Calculated properties

* Ni6Ge2B (space group P-62m): DFT-r2SCAN calculated bandgap energy 0.0 eV
* PbCdS2 (space group I-42d): DFT-r2SCAN formation energy per atom -0.6 eV atom⁻¹
* SrNiPdSb2 (space group P4/nmm): DFT-r2SCAN 450 nm reflectance 30 %, 550 nm reflectance 41 %, 633 nm reflectance 48 %, 650 nm reflectance 50 %
* I4/m Ga2Te5(121) on I-42d CdSnAs2(100): r²SCAN+rVV10 work of separation (WoS) 0.47 J m⁻², shortest film–substrate distance 2.41 angstrom, interface dipole barrier 0.41 eV
* K3Fe2O4 (space group Fdd2): r²SCAN+U 11 component of the elastic stiffness tensor in Voigt notation 110 GPa, 12 component of the elastic stiffness tensor in Voigt notation 44.4 GPa, 13 component of the elastic stiffness tensor in Voigt notation 42.3 GPa, 22 component of the elastic stiffness tensor in Voigt notation 112 GPa, 23 component of the elastic stiffness tensor in Voigt notation 52.2 GPa, 33 component of the elastic stiffness tensor in Voigt notation 104 GPa
* Ba2CdUO6 (space group Fm-3m), electrons: r²SCAN+SOC (remark: The undoped crystal's own electrons and holes change the coefficient by 10 μV/K or more up to 10¹⁹ per cm³ at 900 K, and the second set's often at heavier doping and lower temperature too. Those values, of which some even have their sign reversed, hang on the gap, and on giving electrons and holes the same relaxation time. r2SCAN usually makes a gap too narrow. HSE06 gives these bands a gap of 3.32 eV; The electrons are so heavy that they may hop rather than move in bands, which the calculation assumes) thermoelectric power at 900 K and a carrier density of 1e+18 cm⁻³ 836 μV/K, thermoelectric power at 900 K and a carrier density of 1e+19 cm⁻³ -548 μV/K, thermoelectric power at 900 K and a carrier density of 1e+20 cm⁻³ -413 μV/K, thermoelectric power at 900 K and a carrier density of 1e+21 cm⁻³ -208 μV/K
* Mg3ZnCd (space group Imm2), at 1 gigapascals: rMS-RPBEl volume 21 Å³ per atom
* TlSbP2Se6 (space group P2_1), F substitutional on Se (F_Se), under growth conditions most conducive to the defect, on the 2a site at (0.09, 0.7, 0.23): r²SCAN+rVV10 with HSE06 band edges formation energy at the VBM for charge state +1 -0.18 eV, formation energy at the VBM for charge state -1 2.01 eV
* Li2MgNiF6 (space group R3): DFT-HSE06 maximum absolute site-projected moment within Ni spheres 1.76 μB
* LiTaSeS (space group P6_3mc): r²SCAN shifted to the HSE06 gap RI (long-wavelength limit) 3.32, optical permittivity ε_opt 11.0, refractive index at 589 nm 4.44, long-wavelength birefringence 0.689, birefringence Δn at 589 nm 1.785, photon energy at which the direct absorption coefficient reaches 1 μm⁻¹ 1.99 eV
* AgTeSe3 (space group C2/m): r²SCAN+rVV10 Se 4p electron count per atom (filled states) 4.4, centroid of the occupied Se 4p PDOS (EF = 0) -3.14 eV
* Cs3MoS4 (space group Pnma): r²SCAN+rVV10 electric field gradient (EFG) Vzz at molybdenum nuclei -9.32 ×10²¹ V/m², Mo-site field-gradient asymmetry parameter 0.02, magnitude of e²qQ/h at the Mo site 4.96 MHz, position of the highest-frequency peak in the molybdenum NQR spectrum 1.49 MHz